Computed values

When Cs₂MnPdCl₆ (space group #123) (transition: Néel) is calculated with PBE force theorem, mean field, the mean-field Néel temperature by the force theorem is 568 K.

When NaCuFe₂O₄ (space group #4) (transition: Néel) is calculated with PBE force theorem, mean field, the mean-field Néel temperature by the force theorem is 2294 K.

When infinite-layer SrFeO₂ (space group #123) (transition: Néel) is calculated with PBE force theorem, mean field, the mean-field Néel temperature by the force theorem is 1060 K.

We ran PBE force theorem, mean field on alpha-iron(III) oxide (space group #167) (transition: Néel) and found that its mean-field Néel temperature by the force theorem is 1841 K.

When sodium ferrite (space group #33) (transition: Néel) is calculated with PBE force theorem, mean field, the mean-field Néel temperature by the force theorem is 2240 K.